Simulation summary

When Zn4S2SeTe (space group Ama2) is calculated with DFT-PBEsol (remark: doubtful: it relaxed to a cell whose proportions differ from the given one's by over 8%), the conventional cell volume is 707.0 Å³ and the number of formula units Z is 4.
We ran DFT-PBEsol on Hf$_{5}$Te$_{4}$ (space group I4/m) and found that its unit cell volume (Z = 2) is 419.9 Å³ and its volume per atom is 23.33 Å³.
When MgCdZnO$_{3}$ (space group P3m1) is calculated with DFT-PBEsol, the cell volume (6 atoms) is 78.77 Å³ and the volume per atom is 13.13 Å³.
When NiTi2 (space group Fm-3m) is calculated with DFT-PBE, the unit cell volume is 200.0 Å³, the number of formula units Z is 4 and the volume per atom is 16.67 Å³.
We ran DFT-r2SCAN on Zr$_{2}$Pd$_{9}$Hg (space group P4/mmm) and found that its unit cell volume (12 atoms) is 193.1 Å³.
We ran DFT-r2SCAN on rhenium monosilicide (space group P$\bar{6}$m2) and found that its unit-cell volume is 28.40 Å³ and its number of atoms in the cell is 2.
When SrCrF$_{4}$ (space group P4/mmm) is calculated with r2SCAN+U, the unit cell volume is 194.2 Å³, the number of atoms in the cell is 12 and the volume per atom is 16.18 Å³.
When Ba3Pb7Ge2 (space group C2/m) is calculated with DFT-PBE, the cell volume (Z = 2) is 792.9 Å³ and the volume per atom is 33.04 Å³.